Computed values

At the r2SCAN+rVV10 level, monoclinic KFeZrSe₃ in #11 shows a main component Vzz of the EFG tensor at K of -1.01 ×10²¹ V/m², an asymmetry parameter of the electric field gradient at K of 0.22, a magnitude of e²qQ/h at the K site of 1.47 MHz, a highest ν_NQR(K) of 0.741 MHz, a main component Vzz of the EFG tensor at Fe of -8.31 ×10²¹ V/m² and an asymmetry parameter of the electric field gradient at Fe of 0.29.
At the r²SCAN level, orthorhombic holmium sesquisulfide in #62 shows a u_rms(Ho) along a at 298 K of 0.076 Å, a root-mean-square displacement of holmium atoms along b at 298 K of 0.071 Å, a u_rms of Ho along c at 298 K of 0.086 Å, a u_rms(S) along a at 298 K of 0.079 Å, a root-mean-square displacement of sulfur atoms along b at 298 K of 0.080 Å and a u_rms of S along c at 298 K of 0.083 Å.
According to r2SCAN+rVV10 with HSE06 band edges, P63/mmc MoS2(0001) on I-42d ZnSnAs2(110) has an Ev(MoS₂) - Ev(ZnSnAs₂) of -0.496 eV and an Ec(MoS₂) - Ec(ZnSnAs₂) of 0.306 eV.
At the r²SCAN level, Fe5Pd6Pt in Immm shows an electronic density of states at the Fermi level N(EF) of 0.59 per eV per atom.
At the r2SCAN+rVV10 level, rhombohedral Mg₇InBi₆ in #146 shows a V/N of 30 Å³ per atom.
According to r2SCAN+rVV10, orthorhombic Rb₂PdCl₃F in #38 has a conduction-band effective mass along b of 0.72 m0, an effective mass of electrons along the crystallographic c axis of 1.1 m0 and an a-axis electron effective mass of 12 m0.
According to r²SCAN, tetragonal CaMnIrP₂ in #119 has a highest spin moment in any atom-centred sphere of 3.24 Bohr magnetons.
At the r2SCAN+rVV10 shifted to the HSE06 gap level, rhombohedral ordered LiSr₀.₅Ca₀.₅Cl₃ in #146 shows an ordinary-ray index of refraction at a wavelength of 589 nm of 1.72 and a c-axis refractive index at 589 nm of 1.70.
According to r2SCAN shifted to the HSE06 gap, Ba9Sc2Si6O24 in R-3 has a direct absorption onset at α = 1 μm⁻¹ of 6.46 eV, a theoretical E_onset − Eg of 0.25 eV, a direct absorption onset at α = 10 μm⁻¹ of 6.62 eV, a linear absorption coefficient (direct transitions, 589 nm) of 0.00 per μm and an ideal solar cell efficiency for a 0.5 μm thick absorber with direct absorption only of 0.0 %.
At the r2SCAN+rVV10 level, CsCdAuS2 in Cmme shows a Pugh's ratio B/G of 2.47, a longitudinal speed of sound of 2.57 km s⁻¹, a shear sound velocity of 1.32 km s⁻¹, an average speed of sound of 1.48 km s⁻¹, a ΘD of 146 K and a minimum lattice thermal conductivity of 0.32 W/mK.
According to EAM (force field), tetragonal AgCu₅ in #123 has a second-order elastic constant C44 of 56.02 GPa, an isotropic Poisson ratio (VRH) of 0.380, a vL (polycrystal) of 4.035 km s⁻¹, a transverse elastic wave velocity in the polycrystal of 1.778 km s⁻¹ and a Debye temperature derived from elastic moduli of 253.9 K.
According to r2SCAN+U+rVV10, trigonal molybdenum(III) chloride in #163 (at a temperature of 300 K) has a median vg of heat-carrying phonons along the direction of lowest κ of 1.2 km s⁻¹ and a median phonon lifetime (heat-carrying modes, minimum-κ direction) of 13 ps.